Calculations on HgMgSeTe (R3m) with PBEsol yield a cell volume (hexagonal axes) of 365.7 Å³, a number of formula units Z of 3 and a volume per atom of 30.47 Å³.
With r²SCAN, we obtain for Mg2MoB6 (P6/mmm) a cell volume V (Z = 1) of 81.18 Å³.
With rev-vdW-DF2, we obtain for Pt₂Ge (No. 139) a cell volume (Z = 2) of 101.6 Å³.
Calculations on Dy3Si3O10F (P21/c) with r²SCAN yield a unit-cell volume of 839.1 Å³, a number of formula units Z of 4 and a volume per atom of 12.34 Å³.
Calculations on ScNiGa (Imma) with HISS yield a unit-cell volume (12 atoms) of 180.0 Å³.
Calculations on CaLaRhPt (Amm2) with PBEsol (remark: doubtful: it relaxed to a cell whose proportions differ from the given one's by over 8%) yield a volume of the unit cell of 179.9 Å³, a number of formula units Z of 2 and a volume per atom of 22.49 Å³.
With PBEsol, we obtain for TaAs (P-6m2) a volume of the unit cell (Z = 1) of 34.00 Å³.
With PBE, we obtain for SiGe (No. 156) a volume of the unit cell of 131.6 Å³ and a number of formula units Z of 3.
With LDA, we obtain for YCrNi₆ (No. 123) a volume of the conventional unit cell (8 atoms) of 93.50 Å³.
With PBEsol, we obtain for Ba₂PdGe (No. 160) a cell volume V (hexagonal axes) of 449.6 Å³ and a number of atoms in the cell of 12.
With HSE06, we obtain for CaHOAt (C2/m) a unit cell volume of 362.7 Å³ and a number of formula units Z of 4.
Calculations on Ni₃Ir₇ (No. 12) with r²SCAN yield a unit cell volume of 266.4 Å³ and a number of atoms in the cell of 20.
With r²SCAN, we obtain for La₆Ti₃O₂ (No. 139) a cell volume V (Z = 2) of 589.5 Å³.
With PBEsol, we obtain for SrCa₃Pd₄Ag₄ (No. 25) a volume of the conventional unit cell of 239.1 Å³, a number of formula units Z of 1 and a volume per atom of 19.92 Å³.
With r²SCAN, we obtain for Ruddlesden-Popper Ba₂ZrO₄ a unit cell volume (14 atoms) of 237.2 Å³ and a volume per atom of 16.94 Å³.
With r²SCAN, we obtain for bismuth orthophosphate (No. 88) a unit-cell volume of 282.0 Å³ and a number of formula units Z of 4.
Calculations on AgNiCoO₄ (No. 62) with r²SCAN yield a unit cell volume (28 atoms) of 281.4 Å³ and a volume per atom of 10.05 Å³.
Calculations on HgZn₃S₃Te (No. 8) with MACE-MPA-0 (machine-learned potential) yield a unit-cell volume of 382.9 Å³ and a number of formula units Z of 2.
Calculations on Tm2CuNiO6 (R3) with r²SCAN yield a cell volume (hexagonal axes) of 314.1 Å³ and a number of formula units Z of 3.
Calculations on Nb₂WCN₂ (No. 156) with PBEsol yield a unit cell volume of 63.39 Å³, a number of formula units Z of 1 and a volume per atom of 10.57 Å³.
Calculations on ordered Mg₀.₂Hg₀.₄Zn₀.₄Se (No. 20) with HSE06 yield a cell volume V (40 atoms) of 1048 Å³ and a volume per atom of 26.20 Å³.
With LDA, we obtain for ordered In₀.₅Al₀.₅N (No. 156) a conventional cell volume (4 atoms) of 50.72 Å³.
Calculations on TiTaCo₂Al₈ (No. 44) with PET-OMat-S (machine-learned potential) yield a unit cell volume of 350.5 Å³ and a number of formula units Z of 2.
With r²SCAN+rVV10, we obtain for Rb₂LiNbTe₄ (No. 70) a cell volume of 2426 Å³, a number of atoms in the cell of 64 and a volume per atom of 37.90 Å³.